## NaOsCl6 in P42/m
r2SCAN+rVV10 results
abs(m$_{spin}$) on Os (SOC): 1.57 Bohr magnetons

## Ti3Se2S4 in P3m1
r2SCAN+D4 results
incompressibility: 37 GPa

## ordered Ge$_{0.75}$Si$_{0.25}$ in P3m1
r2SCAN meta-GGA results
formation energy: 0.0 eV atom⁻¹

## Ni$_{2}$Pd$_{3}$O$_{8}$ in C2/m
r2SCAN+U results
effective mass m$_{n}$* for electrons 25° away from [101]: 0.71 mₑ
effective mass m$_{n}$* for electrons 8° away from [10$\bar{1}$]: 2.7 mₑ
electron effective mass m$_{e}$* along the b direction: 2.8 mₑ

## Hg2(HF2)F3 in Cmcm
HSE06 hybrid DFT results
calculated bandgap energy: 2.8 eV

## SrCaOTe in P4/nmm
r2SCAN meta-GGA results
Pugh's ratio B/G: 2.35
v$_{l}$: 4.23 km/s
transverse elastic wave velocity v$_{t}$: 2.21 km/s
mean sound velocity v$_{m}$: 2.47 km/s
T$_{Debye}$: 251 K
minimum lattice thermal conductivity κ$_{min}$: 0.56 W m-1 K-1

## Lu$_{5}$Si$_{3}$/SiGe(100) Schottky contact
r2SCAN with HSE06 band edges results
Schottky barrier height for electrons: 0.217 eV
Schottky barrier height for holes: 0.817 eV

## C$_{14}$H$_{24}$Sn$_{2}$ in C2/m, at the lattice parameters of C$_{14}$H$_{24}$Ge$_{2}$
r2SCAN+D3(BJ) results
remark: doubtful
conduction-band effective mass: 1.91 mₑ

## InAs0.0625P0.9375/In0.4375Al0.5625As on InP(001)
HSE06+SOC results
E$_{c}$(In$_{0.4375}$Al$_{0.5625}$As) - E$_{c}$(InAs$_{0.0625}$P$_{0.9375}$): 0.338 eV
E$_{v}$(InAs$_{0.0625}$P$_{0.9375}$) - E$_{v}$(In$_{0.4375}$Al$_{0.5625}$As): -0.120 eV
calculated band gap of InAs$_{0.0625}$P$_{0.9375}$: 1.309 eV
calculated band gap of In$_{0.4375}$Al$_{0.5625}$As: 1.528 eV

## Tl$_{4}$Au$_{6}$Se$_{5}$ in P$\bar{6}$2c
r2SCANh results
formation energy: -0.3 eV atom⁻¹

## BaRhSb in P21/c
r2SCAN+rVV10 results
occupation n_5p per Ba atom: 6.0
E$_{F}$-referenced center of mass of the occupied Ba 5p partial DOS: -13.73 eV
occupation n_4d per Rh atom: 8.7
E$_{F}$-referenced center of mass of the occupied Rh 4d partial DOS: -2.17 eV
occupation n_5s per Sb atom: 1.7
E$_{F}$-referenced center of mass of the occupied Sb 5s partial DOS: -9.63 eV

## Rb$_{4}$K$_{4}$Ag$_{4}$AsP$_{3}$ in Cm
GAM results
remark: doubtful: it includes the strain energy of another functional's geometry
energy relative to the composition-weighted average of RbKAgP and RbKAgAs in their P21/m forms: 1.295 meV per atom